Computed values

r²SCAN gives La8IrPt2C [P2/m] an absorption of a small sphere in water (400 to 700 nm) of 23 μm²/μm³ and an absorption of a small sphere in water (700 to 1350 nm) of 6.8 μm²/μm³.

r2SCAN+U predicts that CeCmCl5 [P21/m] has a mean Bader basin volume (Ce) of 21.5 Å³, a mean Bader basin volume (Cm) of 20.6 Å³ and a mean Bader basin volume (Cl) of 28.8 Å³.

r2SCAN+rVV10 predicts that Cs3Ru2OCl10 [I4/mmm] has a states at the Fermi level per eV per atom of its element (Ru 4d) of 2.30, a states at the Fermi level per eV per atom of its element (O 2p) of 0.001 and a states at the Fermi level per eV per atom of its element (Cl 3p) of 0.30.

r2SCAN shifted to the HSE06 gap predicts that Ba2CdZnAs2F2 [P-4m2] has a refractive index at long wavelengths of 2.71, an electronic permittivity of 7.34, a refractive index at 589 nm of 3.07, a birefringence at long wavelengths of 0.227, a birefringence at 589 nm of 0.407 and an onset of direct absorption at 1 per μm of 2.34 eV.

DFT-LDA gives MgMnZn [P4/nmm] a density of states within about 0.2 eV of the Fermi level of 0.611 states/eV per atom.

r2SCAN+SOC predicts that AgMnTe2 [P21/m] has an orbital moments (spins along [302], Ag) of 0.001 μB and an orbital moments (spins along [−0.56 0 1], Ag) of -0.004 μB.

r2SCAN with HSE06 band edges gives a Cl dopant on an O site (Cl_{O}) in AlVO4 (aluminium orthovanadate) [C2/m] (crystallographic site 4i, (x, y, z) = (0.14, 0, 0.01)) (remark: further charges may be stable) a zero phonon line (hole capture at charge 0) of 2.56 eV, a relaxation energy (hole capture at charge 0) of 0.49 eV, a mean phonon energy (hole capture at charge 0) of 91 meV, a lower bound on the Huang Rhys factor (hole capture at charge 0) of 5.4, a classical barrier to nonradiative capture (hole capture at charge 0) of 2.16 eV and an emission peak if radiative (hole capture at charge 0) of 2.06 eV.

rev-vdW-DF2 predicts that Rb6PtGe2O2S6 [P-1] has a formation energy of -1.2 eV per atom.

r2SCAN with HSE06 band edges gives a Se vacancy defect (VSe) in YCuOSe [P4/nmm] (growth conditions most conducive to defect formation) a formation energy with Fermi level at valence band top (charge +2) of 1.27 eV, a formation energy with Fermi level at valence band top (charge 0) of 2.18 eV, a formation energy with Fermi level at valence band top (charge -1) of 4.19 eV and a formation energy with Fermi level at valence band top (charge -2) of 6.30 eV.

r2SCAN+rVV10 predicts that C26H39Cl2DyN2O4 [C2] (remark: 4f levels left out) has an energy above hull of 180 meV/atom and a density of 1.71 g/cm³.

r²SCAN gives Sr2Ti6O11N2 [Cm] a mean Bader basin volume (Sr) of 17.7 Å³, a mean Bader basin volume (Ti) of 7.1 Å³, a mean Bader basin volume (O) of 13.9 Å³ and a mean Bader basin volume (N) of 14.7 Å³.

r2SCAN+SOC predicts that MnTa2F12 [P-1] has a magnetic anisotropy constant of 0.021 MJ/m³, a magnetic anisotropy energy of 0.026 meV per magnetic atom and a spin magnetisation of 0.29 T.